Calculated properties

According to HSE06, monoclinic PtPd₃Zr₃As₄ (space group Cm) has a unit-cell volume (22 atoms) of 444.1 Å³ and a volume per atom of 20.19 Å³.

According to LDA, monoclinic ZnPtHf₄ (space group C2/m) has a unit-cell volume of 219.9 Å³ and a number of atoms in the cell of 12.

According to r2SCAN+rVV10, rhombohedral Ca₂Si₂Br (space group R3̄m) has a unit-cell volume (hexagonal axes, 15 atoms) of 345.9 Å³ and a volume per atom of 23.06 Å³.

According to r2SCAN, YRhPdGe2 (space group I-4m2) has a unit-cell volume of 177.1 Å³ and a number of atoms in the cell of 10.

According to optB88-vdW, trigonal GeSSe (space group P3m1) has a unit-cell volume (3 atoms) of 66.35 Å³.

According to MACE-MPA-0 (machine-learned potential), tetragonal Pb₄As₂O (space group I4mm) has a unit-cell volume (14 atoms) of 372.1 Å³ and a volume per atom of 26.58 Å³.

At the vdW-DF-cx level, δ-PbCsI₃ shows a unit-cell volume (20 atoms) of 876.8 Å³.

According to r2SCAN, Ti3GeO7 (space group P21/m) has a unit-cell volume of 258.9 Å³ and a number of atoms in the cell of 22.